DFT results

| Crystal | Symmetry | Functional | Sommerfeld coefficient γ in r2SCAN [mJ/(mol K²)] |
|---|---|---|---|
| PdCuH | P4/mmm | r2SCAN with the coupling to phonons | 1.55 |
| La2 Pt1 | Pnma | r2SCAN with the coupling to phonons | 13.38 |